Simulation summary

According to r²SCAN, infinite-layer LaNiO<sub>2</sub> has a T<sub>N</sub> of 242 K, a molecular-field ordering temperature of 344 K, a Weiss constant θ of -336 K, an energy width of the spin-wave spectrum of 217 meV, a maximum spin wave speed c<sub>max</sub> of 81 km s⁻¹ and a slowest magnon speed of 60 km s⁻¹. According to r²SCAN, Gd<sub>2</sub>Ag<sub>2</sub>SeS<sub>3</sub> (#8) has a T<sub>N</sub> of 4.1 K, a molecular-field ordering temperature of 6.6 K, a Weiss constant θ of -3.8 K, an energy width of the spin-wave spectrum of 0.65 meV, a maximum spin wave speed c<sub>max</sub> of 0.23 km s⁻¹ and a slowest magnon speed of 0.10 km s⁻¹.